Calculated properties

Li2MgSiSe4 (I-4); PET-MAD-S 1.6 (machine-learned potential); unit-cell volume 379.3 Å³; number of formula units Z 2
Cs2ZnGeCl6 (Fm-3m); DFT (LDA); unit-cell volume (Z = 4) 1010 Å³; volume per atom 25.25 Å³